| compound | space group | case | functional | remark | result |
|---|---|---|---|---|---|
| BaSnOS | Pbcm | - | r²SCAN+rVV10 | - | first-neighbor distance r(Sn–O) 2.09 Å; first-neighbor distance r(Sn–S) 2.55 Å; first-neighbor distance r(Ba–O) 2.65 Å |
| melilite-type Ba2ZnGe2OS6 | - | - | r²SCAN | - | Δa/a (%) per 1% ΔV/V 0.31; percent c-axis strain at 1% volumetric strain 0.38 |
| tetragonal magnesium fluoride | - | substitutional Li on the Mg site (LiMg) | r²SCAN with HSE06 band edges | further charges may be stable | N_unpaired (q = 0) 1; N_unpaired (q = -1) 0.00 |
| TaB (111) (Cmcm) deposited on NaMgF3 (001) (Pnma) | - | - | r²SCAN+rVV10 with HSE06 band edges | this method failed a lab check: a barrier's change between two metals on one substrate | Schottky barrier height for electrons 2.62 eV; Schottky barrier height for holes 6.99 eV |
| SmTbEr2N4 | P2/m | - | r²SCAN | - | formation enthalpy -1.95 eV per atom |
| BiZn2VO6 | P-1 | - | r²SCAN | - | stiffness matrix element C11 123 GPa; stiffness matrix element C12 58.2 GPa; stiffness matrix element C13 50.1 GPa; stiffness matrix element C22 179 GPa; stiffness matrix element C23 65.2 GPa; stiffness matrix element C33 120 GPa |
| LaRhAl5 | P4/mmm | - | r²SCAN | - | La-5d N(EF) per eV per La atom 0.38; La-4f N(EF) per eV per La atom 0.071; Rh-4d N(EF) per eV per Rh atom 0.21; Al-3p N(EF) per eV per Al atom 0.19 |
| Cs2ReFBr5 (100) | I4mm | 7.5 Å thin film | r²SCAN+D3(BJ) | not the ground state | total magnetic moment per atom 0.33 μ_B/atom |
| Sr2PoO4 | Pbam | - | HSE | - | calculated Eg (direct) 2.89 eV; calculated SOC-corrected band gap 1.78 eV; calculated SOC-corrected minimum direct gap 2.47 eV |
| Mg2Hg4SSe5 | P3m1 | - | GGA-PBEsol | - | formation enthalpy -0.53 eV per atom |
| Cu10Zn4FeGe5S20 | C2 | - | r²SCAN | - | stiffness matrix element C44 51.7 GPa; stiffness matrix element C55 32.8 GPa; stiffness matrix element C66 50.8 GPa; stiffness matrix element C15 13.4 GPa; stiffness matrix element C25 1.1 GPa; stiffness matrix element C35 -13.2 GPa |
| Na2Pd2USe4 | C2/m | - | r²SCAN | - | Se 4p-band center vs. EF (occupied states) -3.29 eV |
| SnCdTe2 | P3m1 | under biaxial strain of +3% in the (0001) plane | r²SCAN+rVV10 | - | volume per atom 37.7 Å^3/atom |
| Pd/SiGe (001) | - | - | r²SCAN | - | interfacial energy per unit area (γ_int) -3.49 J m-2 |
| Sc3Cu2In3 | P-62m | - | r²SCAN | - | R(450 nm) 43 %; R(550 nm) 53 %; R(633 nm) 55 %; R(650 nm) 55 % |
| Ba3Dy4O9 | R32 | - | r²SCAN | - | maximum longitudinal piezoelectric stress coefficient 0.04 C/m²; max. longitudinal piezo coefficient d 0.2 pC/N; largest piezoelectric shear constant d 4.5 pC/N; absolute hydrostatic piezoelectric constant dh 0.0 pC/N; piezoelectric voltage constant g33 maximized over crystal orientation 1.0 mV m/N; maximum k_t² 0.0 % |